Computed values

trigonal Ba₃Si₆O₁₂N₂ (space group P3̄, no. 147) was studied in DFT (r2SCAN), where its modulus of elasticity in shear equals 47.4 GPa, its E equals 118 GPa, its Poisson's ratio equals 0.25, its density equals 4.18 g/cc, its bulk modulus −V(∂P/∂V) equals 75.4 GPa and its universal elastic anisotropy (A_U) equals 1.0.
Within DFT (r2SCAN), Hf3SiC2 (space group P63/mmc) is found to have a modulus of elasticity in shear of 137 GPa, an E of 332 GPa, a Poisson's ratio of 0.21, a density of 11.2 g/cc, a bulk modulus −V(∂P/∂V) of 190 GPa and a universal elastic anisotropy (A_U) of 0.05.
BaCaSn2O6 (space group Pmn21) was studied in DFT (r2SCAN), where its modulus of elasticity in shear equals 85.4 GPa, its E equals 217 GPa, its Poisson's ratio equals 0.27, its density equals 6.35 g/cc, its bulk modulus −V(∂P/∂V) equals 157 GPa and its universal elastic anisotropy (A_U) equals 0.02.
orthorhombic Ba₂Sr₂La₂Cu₆O₁₃ (space group Fmm2, no. 42) was studied in DFT (r2SCAN), where its modulus of elasticity in shear equals 48.4 GPa, its E equals 127 GPa, its Poisson's ratio equals 0.31, its density equals 6.16 g/cc, its bulk modulus −V(∂P/∂V) equals 109 GPa and its universal elastic anisotropy (A_U) equals 0.82.
Within r2SCAN+U, cubic K₂NaCo(NO₂)₆ (space group Fm3̄, no. 202) is found to have a modulus of elasticity in shear of 18.3 GPa, an E of 45.9 GPa, a Poisson's ratio of 0.26, a density of 2.74 g/cc, a bulk modulus −V(∂P/∂V) of 31.3 GPa and a universal elastic anisotropy (A_U) of 0.01.
rhombohedral GaAlV₂O₆ (space group R3, no. 146) was studied in r2SCAN+U, where its modulus of elasticity in shear equals 80.2 GPa, its E equals 215 GPa, its Poisson's ratio equals 0.34, its density equals 5.06 g/cc, its bulk modulus −V(∂P/∂V) equals 228 GPa and its universal elastic anisotropy (A_U) equals 0.55.
orthorhombic K₂Mg₃SiAs₄ (space group C222, no. 21) was studied in r2SCAN+rVV10, where its modulus of elasticity in shear equals 15 GPa and its E equals 38 GPa.
Within r2SCAN+rVV10, cinnabar (HgS) (space group P3₁21, no. 152) is found to have a modulus of elasticity in shear of 15 GPa and an E of 37 GPa.
monoclinic C₁₄H₁₆CdN₂O₆S (space group C2/c, no. 15) was studied in r2SCAN+rVV10, where its modulus of elasticity in shear equals 10.2 GPa, its E equals 26.6 GPa, its Poisson's ratio equals 0.31, its density equals 2.10 g/cc, its bulk modulus −V(∂P/∂V) equals 20.6 GPa and its universal elastic anisotropy (A_U) equals 3.8.
rhombohedral KSmSe₂ (space group R3̄m, no. 166) was studied in r2SCAN+rVV10, where its modulus of elasticity in shear equals 26.2 GPa, its E equals 64.7 GPa, its Poisson's ratio equals 0.23, its density equals 4.87 g/cc, its bulk modulus −V(∂P/∂V) equals 40.2 GPa and its universal elastic anisotropy (A_U) equals 0.66.
Within DFT (r2SCAN), tetragonal SrMgIn₂Al (space group I4̄m2, no. 119) is found to have a modulus of elasticity in shear of 33.1 GPa, an E of 79.9 GPa, a Poisson's ratio of 0.21, a density of 4.66 g/cc, a bulk modulus −V(∂P/∂V) of 45.5 GPa and a universal elastic anisotropy (A_U) of 0.08.
Y4PtCu3 (space group Pmm2) was studied in DFT (r2SCAN), where its modulus of elasticity in shear equals 23.0 GPa, its E equals 62.8 GPa, its Poisson's ratio equals 0.37, its density equals 7.08 g/cc, its bulk modulus −V(∂P/∂V) equals 78.8 GPa and its universal elastic anisotropy (A_U) equals 0.67.